Calculated properties

formula & space group & case & method & work function Φ [eV] \\
\hline
LuTi2N2 & Immm & (011) surface & GGA-PBEsol & 3.59 \\
Ti2NbBi & P4/mmm & (100) surface, ending in half a plane of Ti over NbBi & r²SCAN & 3.27 \\
VCr4Al & P4/mmm & (101) surface, 8.2 Å film & GGA-PBEsol & 4.07 \\
Ti2ZnC & P63/mmc & (10-11) surface, ending in Ti over C & r²SCAN & 3.18 \\
Pd$_{2}$Au$_{2}$Al (110) & I4/mmm & 8.2 Å thin film & HISS & 4.87 \\
Re$_{2}$Fe$_{3}$Al$_{4}$ (010) & C2/m & - & r²SCAN & 4.54 \\
CaPt$_{4}$Ge$_{2}$ (211) & P4$_{2}$/mnm & - & r²SCAN & 4.44 \\
Fe$_{3}$GaAl (10$\bar{1}$1) & R$\bar{3}$m & - & r²SCAN & 4.35 \\